Calculated properties

Cs$_{3}$Ca$_{2}$Br$_{3}$Cl$_{4}$ (Immm, #71) / DFT (r2SCAN) / non-SOC r2SCAN band gap 5.40 eV
HgH$_{2}$SCl$_{2}$ (Cmc2$_{1}$, #36) / DFT (r2SCAN) / non-SOC r2SCAN band gap 2.81 eV
ordered RbI$_{0.75}$Cl$_{0.25}$ (Cmmm, #65) / DFT (r2SCAN) / non-SOC r2SCAN band gap 4.38 eV
Ra$_{2}$AcSbO$_{6}$ (R$\bar{3}$, #148) / DFT (r2SCAN) / non-SOC r2SCAN band gap 4.23 eV
CsNaU$_{2}$O$_{7}$ (P4/mmm, #123) / DFT (r2SCAN) / non-SOC r2SCAN band gap 1.91 eV
copper silver selenide (Cm, #8) / DFT (r2SCAN) / non-SOC r2SCAN band gap 0.43 eV
antimony trichloride difluoride (I$\bar{4}$, #82) / DFT (r2SCAN) / non-SOC r2SCAN band gap 2.46 eV
C4H10BClN2O (P-1) / DFT (r2SCAN) / non-SOC r2SCAN band gap 5.59 eV
Ag2SnSeS2 (Cmc21) / DFT (r2SCAN) / non-SOC r2SCAN band gap 0.46 eV
Cs2SrSnCl6 (Fm-3m) / DFT (r2SCAN) / non-SOC r2SCAN band gap 3.88 eV